DFT results

At the PBEsol+DMFT level, trivanadium tetrasulfide (V3S4) (#176) shows a Sommerfeld constant of 19.572 mJ/(mol K²).
At the r2SCAN level, Hf4In5Al (P4/m) shows an E_above_hull of 30 meV atom⁻¹, a cohesive energy (E_coh) of 4.37 eV per atom, a DOS at E_F of 0.47 per eV per atom, a Sommerfeld parameter γ from the bare DOS at E_F of 11.0 mJ/(mol K²), a calculated density of 10.42 g/cm3 and a formation energy with SOC of -0.271 eV per atom.
According to r2SCAN, zinc tantalate (ZnTa2O6) (#44) has a C_v(50 K) of 28.8 J/(mol K), a C_v(100 K) of 73.8 J/(mol K), a C_v(200 K) of 138.6 J/(mol K), a C_v(298 K) of 171.9 J/(mol K), a C_v(600 K) of 207.9 J/(mol K) and a C_v(1000 K) of 217.8 J/(mol K).
At the PBEsol+DMFT level, MnCuSi2 (#4) shows a Sommerfeld constant of 1.300 mJ/(mol K²).
According to PBEsol+DMFT, TiIrSi (#187) has a Sommerfeld constant of 6.690 mJ/(mol K²).
At the r2SCAN level, Y2Zn3In (#69) shows an E_above_hull of 31 meV atom⁻¹, a cohesive energy (E_coh) of 3.00 eV per atom, a DOS at E_F of 0.54 per eV per atom, a Sommerfeld parameter γ from the bare DOS at E_F of 7.62 mJ/(mol K²) and a calculated density of 6.33 g/cm3.
At the r2SCAN level, Hf4MnIr2 (R-3m) shows an E_above_hull of 58 meV atom⁻¹, a cohesive energy (E_coh) of 6.79 eV per atom, a DOS at E_F of 0.56 per eV per atom, a Sommerfeld parameter γ from the bare DOS at E_F of 9.17 mJ/(mol K²), a calculated density of 14.66 g/cm3 and a formation energy with SOC of -0.671 eV per atom.
At the r2SCAN level, Ag5AuZn6 (Immm) shows an E_above_hull of 14 meV atom⁻¹, a cohesive energy (E_coh) of 2.29 eV per atom, a DOS at E_F of 0.22 per eV per atom, a Sommerfeld parameter γ from the bare DOS at E_F of 6.2 mJ/(mol K²), a calculated density of 10.07 g/cm3 and a formation energy with SOC of -0.076 eV per atom.
According to r2SCAN, MnTh2N3 (Immm) has an E_above_hull of 0.0 meV atom⁻¹, a cohesive energy (E_coh) of 6.48 eV per atom, a DOS at E_F of 0.25 per eV per atom, a Sommerfeld parameter γ from the bare DOS at E_F of 3.54 mJ/(mol K²), a calculated density of 10.76 g/cm3 and a formation energy with SOC of -1.560 eV per atom. When it is measured, the density is 10.796 g/cm³ (from lattice constants).
According to r2SCAN, harmonic, Ca3ZnGe3 (#44) has a first phonon band gap edge ratio from r2SCAN (upper/lower, 1 when there is no gap) of 1.06, a DFT-r2SCAN zero point energy of 27.8 meV atom⁻¹ and a lattice vibrational entropy (r2SCAN, T = 298 K) of 249.2 J/(mol K).
At the PET-OMAD-S (machine-learned potential) level, Sr3SSe2 (#164) shows a frequency of the lowest Γ-point optical mode (negative values denote imaginary frequencies) of 78.87 1/cm, an orientation-averaged linear thermal expansion coefficient α_L(300 K) of 14.23 ppm/K, an α_⊥c(300 K) of 12.72 ppm/K, a linear thermal expansion coefficient parallel to the c axis at 300 K of 17.26 ppm/K, a Grüneisen parameter at 300 K of 1.459 and an isobaric heat capacity at 300 K of 147.24 J/(mol K).
At the r2SCAN+rVV10 level, Gd3Te2Se2 (C2/m) shows an E_above_hull of 4 meV atom⁻¹, a cohesive energy (E_coh) of 5.21 eV per atom, a DOS at E_F of 0.31 per eV per atom, a Sommerfeld parameter γ from the bare DOS at E_F of 5.18 mJ/(mol K²), a calculated density of 6.80 g/cm3 and a formation energy with SOC of -1.882 eV per atom.
According to r2SCAN, harmonic, at constant volume, BaMg5Ge2 (#71) has a harmonic vibrational heat capacity at 298 K calculated with r2SCAN of 188.0 J/(mol K).
According to r2SCAN, MgPd9In2 (P4/mmm) has an E_above_hull of 27 meV atom⁻¹, a cohesive energy (E_coh) of 4.08 eV per atom, a DOS at E_F of 0.87 per eV per atom, a Sommerfeld parameter γ from the bare DOS at E_F of 24.7 mJ/(mol K²) and a calculated density of 10.66 g/cm3.
According to r2SCAN, TiGe (Cmcm) has an E_above_hull of 39 meV atom⁻¹, a cohesive energy (E_coh) of 4.91 eV per atom, a DOS at E_F of 0.45 per eV per atom, a Sommerfeld parameter γ from the bare DOS at E_F of 2.14 mJ/(mol K²) and a calculated density of 6.26 g/cm3. As measured, TiGe (orthorhombic, Pmm2) has a density of 5.86 g/cm³.
At the r2SCAN level, Ba2Pt4InGa3 (P-4m2) shows an E_above_hull of 39 meV atom⁻¹, a cohesive energy (E_coh) of 4.62 eV per atom, a DOS at E_F of 0.48 per eV per atom, a Sommerfeld parameter γ from the bare DOS at E_F of 11.4 mJ/(mol K²), a calculated density of 10.5 g/cm3 and a formation energy with SOC of -0.818 eV per atom.